Mg2Hg3Zn3S8 [P3m1] / PET-OMAD-S+D3(BJ) (machine-learned potential) / unit-cell volume 345.0 Å³ / number of formula units Z 1
BaFeSn [No. 2] / DFT-r2SCAN / cell volume V 2398 Å³ / number of formula units Z 26
Na₂RuF₆ [No. 136] / DFT-r2SCAN / unit-cell volume 248.4 Å³ / number of formula units Z 2
Mn₂FeNi [No. 119] / MEAM (force field) / unit cell volume (Z = 2) 95.56 Å³ / volume per atom 11.95 Å³
Sc₂RuCo₃ [No. 166] / DFT-r2SCAN / unit cell volume (hexagonal axes, Z = 3) 261.0 Å³
HfCuAg [No. 107] / PET-OMat-S (machine-learned potential) / conventional cell volume (Z = 2) 101.9 Å³
In₂GaAs₃ [No. 119] / DFT-PBE / unit cell volume 330.5 Å³ / number of atoms in the cell 12 / volume per atom 27.55 Å³
Ag₂CdZrSe₂Te₂ [No. 42] / r²SCAN+rVV10 / cell volume V 968.6 Å³ / number of formula units Z 4
LiAgF₂ [No. 166] / PBE+D3 / unit-cell volume (hexagonal axes) 146.4 Å³ / number of formula units Z 3
ordered Sn₀.₅Si₀.₅C [No. 186] / SevenNet-l3i5 (machine-learned potential) / unit-cell volume 105.8 Å³ / number of atoms in the cell 8
Y₂InN₃ [No. 139] / DFT-PBE / conventional cell volume 171.0 Å³ / number of formula units Z 2 / volume per atom 14.25 Å³
Heusler Pd₂HfIn / DFT-r2SCAN / volume of the unit cell 280.5 Å³ / number of formula units Z 4 / volume per atom 17.53 Å³